## amorphous ZrO₂–TiO₂–HfO₂ (51 mol% ZrO₂, 39 mol% TiO₂, 10 mol% HfO₂)
r2SCAN+rVV10 results
remark: a learned potential made the glass; this method failed its lab check; its conductivities tend to be low
κ_AF at 300 K: 1.03 W/(m K)
thermal diffusivity a (T = 300 K): 0.400 mm²/s

## Sr₃Cu₃Ga (C2/m, #12)
r2SCAN results
strontium 4d density of states at the Fermi energy per eV per strontium atom: 0.58
copper 3d density of states at the Fermi energy per eV per copper atom: 0.081
gallium 4s density of states at the Fermi energy per eV per gallium atom: 0.041
gallium 4p density of states at the Fermi energy per eV per gallium atom: 0.91

## LaMgAl₄ (P6/mmm, #191)
r2SCAN results
unscreened Drude ħω_p: 4.49 eV
unscreened plasma energy (minimum over polarisation directions): 2.54 eV
lowest-energy plasmon: 13.38 eV
LSPR quality factor −ε′/ε″ (λ = 633 nm): 0.44
opaque-surface solar absorptance α_sol: 31 %
daylight transmittance of a 10 nm film: 19 %

## Na₂LuWO₄(PO₄) (Ibca, #73)
r2SCAN results
VB1–VB2 splitting: 0.00 eV

## Y₂AgAl (P4/mmm, #123)
r2SCAN results
V_zz(Y): 0.41 ×10²¹ V/m²
asymmetry parameter η of the Y EFG tensor: 0.32
V_zz(Ag): 0.46 ×10²¹ V/m²
asymmetry parameter η of the Ag EFG tensor: 0.00
V_zz(Al): 0.74 ×10²¹ V/m²
asymmetry parameter η of the Al EFG tensor: 0.00

## Cs₂AgBiI₆ (Fm-3m, #225)
r2SCAN+rVV10 shifted to the HSE06 gap results
long-wavelength limit of the optical refractive index n_∞: 2.44
ion-clamped dielectric constant: 5.94
refractive index at 589 nm: 2.91
E_onset (direct absorption, α = 1/μm): 2.40 eV
calculated absorption onset relative to the band gap: 1.01 eV
E_onset (direct absorption, α = 10/μm): 2.50 eV

## gamma′-GaSe
r2SCAN+rVV10 results
vibrational Helmholtz free energy at 50 K: 30 meV/atom
vibrational Helmholtz free energy at 100 K: 25 meV/atom
vibrational Helmholtz free energy at 200 K: 5 meV/atom
vibrational Helmholtz free energy at 298 K: -27 meV/atom
vibrational Helmholtz free energy at 600 K: -166 meV/atom
vibrational Helmholtz free energy at 1000 K: -411 meV/atom

## Mg3HfIr4 (P4/mmm), (112) surface
r2SCAN results
E_vac − E_F: 4.41 eV